DFT results

GGA-PBEsol predicts that K2TlCl3 (Immm) has a volume of the conventional unit cell of 370.5 Å³ and a number of atoms in the cell of 12. r²SCAN gives Rh3Ga5 (P-1, No. 2) a volume of the conventional unit cell of 239.5 Å³ and a number of atoms in the cell of 16. MACE-MPA-0 (machine-learned potential) predicts that PrOF (P4/nmm, No. 129) has a volume of the conventional unit cell (Z = 2) of 82.53 Å³ and a volume per atom of 13.75 Å³. PET-MAD-S 1.6 (machine-learned potential) predicts that Ca5MgSe6 (P-62m, No. 189) has a volume of the conventional unit cell (Z = 1) of 368.8 Å³ and a volume per atom of 30.73 Å³. GGA-PBEsol gives Cs3RbCu2P2 (Pm, No. 6) a cell volume V of 244.4 Å³, a number of formula units Z of 1 and a volume per atom of 30.55 Å³. r²SCAN gives Co3Si (Pmmn, No. 59) a unit cell volume (8 atoms) of 84.48 Å³ and a volume per atom of 10.56 Å³. r²SCAN predicts that HfZrNi4 (F-43m) has a cell volume V of 326.9 Å³, a number of atoms in the cell of 24 and a volume per atom of 13.62 Å³. r2SCAN+rVV10 predicts that Be2AlB6 (Immm, No. 71) has a unit cell volume (Z = 4) of 286.9 Å³. r²SCAN predicts that PbZn2O4 (Imma, No. 74) has a unit-cell volume of 343.8 Å³ and a number of atoms in the cell of 28. revTPSS gives GaAlNP (P-6m2) a unit cell volume of 61.32 Å³ and a number of atoms in the cell of 4. PET-MAD-S 1.6+D3(BJ) (machine-learned potential) gives TiSnS4 (P-3m1) a cell volume V of 126.4 Å³ and a number of formula units Z of 1. r²SCAN predicts that In3SnPb2Sb3 (R3, No. 146) has a unit cell volume (hexagonal axes) of 821.1 Å³, a number of formula units Z of 3 and a volume per atom of 30.41 Å³. OFR2 gives Ni3Se8 (R-3, No. 148) a unit cell volume (hexagonal axes) of 609.5 Å³, a number of atoms in the cell of 33 and a volume per atom of 18.47 Å³. GGA-PBEsol predicts that GeSi2N4 (P2_1/m, No. 11) has a unit cell volume of 156.8 Å³, a number of formula units Z of 2 and a volume per atom of 11.20 Å³. GGA-PBEsol gives Fe4Co5Ni (P4/mmm) a unit cell volume (Z = 1) of 108.4 Å³. LDA predicts that TaRuIrCo (Pmmm) has a unit-cell volume of 53.52 Å³ and a number of formula units Z of 1. r2SCAN+SOC gives K3YV2O8 (P-3m1, No. 164) a cell volume V of 228.2 Å³ and a number of formula units Z of 1. rVV10 gives Li2TeI3Br3 (Cm, No. 8) a cell volume V of 570.8 Å³ and a number of atoms in the cell of 18. PET-OMat-S+D3(BJ) (machine-learned potential) predicts that Hf3ZrSe8 (C2/m) has a volume of the conventional unit cell of 583.4 Å³, a number of formula units Z of 2 and a volume per atom of 24.31 Å³. r²SCAN predicts that uranium trisilicide (Pm-3m, No. 221) has a volume of the conventional unit cell (4 atoms) of 64.33 Å³. GGA-PBEsol gives Cr3TaCN3 (P3m1) a volume of the conventional unit cell of 69.72 Å³ and a number of atoms in the cell of 8. GGA-PBEsol predicts that NiRhAl3 (Cmcm, No. 63) has a cell volume (20 atoms) of 262.9 Å³ and a volume per atom of 13.14 Å³. Stillinger-Weber (force field) gives CdHg3Zn6S10 (Pm) a unit cell volume of 435.5 Å³ and a number of formula units Z of 1. r²SCAN predicts that Ti2SnO6 (P4_2/mnm, No. 136) has a cell volume V of 197.3 Å³ and a number of atoms in the cell of 18.